Simulation summary

| crystal | symmetry | theory | result |
|---|---|---|---|
| tetragonal ScMn₅Sn₂C₂ | I4/mmm, no. 139 | PBEsol | unit cell volume 274.6 Å³; number of atoms in the cell 20; volume per atom 13.73 Å³ |
| rhombohedral NaTbTe₂ | R3̄m, no. 166 | r2SCAN | unit cell volume (hexagonal axes) 382.9 Å³; number of atoms in the cell 12 |
| orthorhombic In₂CrTeO₈ | Cmmm, no. 65 | PET-OMat-S (machine-learned potential) | unit cell volume 293.4 Å³; number of formula units Z 2; volume per atom 12.22 Å³ |
| cubic Al₄PN₃ | P4̄3m, no. 215 | LDA | unit cell volume 98.24 Å³; number of formula units Z 1 |